Calculated properties

[r2SCAN] ZnCd₅B₂P₂O₁₄ (space group No. 1): volume of the conventional unit cell = 309.8 Å³, number of formula units Z = 1
[r2SCAN] ZrPo (space group No. 194): volume of the conventional unit cell (Z = 2) = 104.6 Å³
[r2SCAN] Ti₂MoPb (space group No. 225): volume of the conventional unit cell = 281.3 Å³, number of formula units Z = 4
[MACE-MPA-0 (machine-learned potential)] TiNbGe4 (space group Amm2): volume of the conventional unit cell (Z = 2) = 195.7 Å³
[HSE06] VWSi₂C₄ (space group No. 156): volume of the conventional unit cell = 88.12 Å³, number of formula units Z = 1, volume per atom = 11.01 Å³
[PET-OMat-S (machine-learned potential)] Ag₂In₂Se₃S (space group No. 5): volume of the conventional unit cell = 447.3 Å³, number of formula units Z = 2
[MACE-MPA-0 (machine-learned potential)] InAl5As3Sb3 (space group P3m1): volume of the conventional unit cell (Z = 1) = 330.2 Å³, volume per atom = 27.51 Å³
[AM05] BaAg₂SnS₄ (space group No. 23): volume of the conventional unit cell (16 atoms) = 397.6 Å³, volume per atom = 24.85 Å³
[r2SCAN+U] SrPbV₂O₈ (space group No. 15): volume of the conventional unit cell = 771.8 Å³, number of formula units Z = 4, volume per atom = 16.08 Å³
[r2SCAN] LaPdBi (space group F-43m): volume of the conventional unit cell = 331.9 Å³, number of formula units Z = 4, volume per atom = 27.66 Å³
[LDA] Ti₃WAl₂ (space group No. 164): volume of the conventional unit cell = 91.28 Å³, number of formula units Z = 1, volume per atom = 15.21 Å³
[PET-OMAD-S (machine-learned potential)] IrPt₂Ge₄ (space group No. 12): volume of the conventional unit cell = 233.0 Å³, number of formula units Z = 2, volume per atom = 16.64 Å³
[PBEsol] TaNb2C3 (space group Cm): volume of the conventional unit cell (Z = 2) = 136.0 Å³, volume per atom = 11.34 Å³
[LDA] NaHO (space group No. 36): volume of the conventional unit cell = 107.8 Å³, number of atoms in the cell = 12
[r2SCAN] PbYIn₉Hf(BO₃)₁₂ (space group No. 143): volume of the conventional unit cell = 658.8 Å³, number of atoms in the cell = 60, volume per atom = 10.98 Å³
[r2SCAN+U] Na2CoGaO4 (space group R-3m): volume of the conventional unit cell (hexagonal axes, 24 atoms) = 233.8 Å³